Simulation summary

Formula & Space group & Functional & Density of electronic states at ε_F [per eV per atom] \\
\hline
BaPt2As2 & C2/m & r²SCAN & 0.061 \\
Pt1 Ti1 & P2_1/m, monoclinic & r²SCAN & 0.62 \\
HfAl2 & I41/amd & r²SCAN & 0.24 \\
In6 Sn2 Sr1 & P4/mmm, tetragonal & r²SCAN & 0.41 \\
YScBiTe & R3m & r2SCAN+rVV10 & 0.37 \\
C3 Cu3 Mo4 Y2 & C2/c, monoclinic & r²SCAN & 0.50 \\
Al1 Sc1 Ti2 & Cmcm, orthorhombic & r²SCAN & 0.76 \\
Nb1 Pd14 Zr1 & P4/mmm, tetragonal & r²SCAN & 0.85 \\
CaCuGe3 & I4mm & r²SCAN & 0.22 \\
Cr1 Ti1 V1 W1 & F-43m, cubic & r²SCAN & 0.88 \\
Al2 Ca1 Si2 & P-3m1, trigonal & r²SCAN & 0.091 \\
K2 O12 Te3 U1 & R-3m, rhombohedral & r²SCAN & 0.091 \\
4H-BaCrO3 & P63/mmc & r2SCAN+U & 0.60 \\
La1 O1 Tl1 & P4/nmm, tetragonal & r²SCAN & 0.43 \\
Nb2 Se8 Te1 & I422, tetragonal & r2SCAN+rVV10 & 0.11 \\
skutterudite BaPt4Ge12 & - & r²SCAN & 0.51 \\
Cu1 Mn10 N8 & C2/m, monoclinic & r²SCAN & 0.24 \\
La4 Mg3 Sc1 & P4/mmm, tetragonal & r²SCAN & 1.06 \\
Gd1 O6 Pa2 & Immm, orthorhombic & r²SCAN & 0.36 \\
MnAlP & Pnma & r²SCAN & 0.23 \\
Fe1 Rh9 Sc2 & P4/mmm, tetragonal & r²SCAN & 0.84 \\
Ba3 In1 Pd1 & C2/m, monoclinic & r²SCAN & 0.57 \\
YRh5Sn2 & Immm & r²SCAN & 0.87 \\
In4 Pt4 Y1 & P6_3/mmc, hexagonal & r²SCAN & 0.37 \\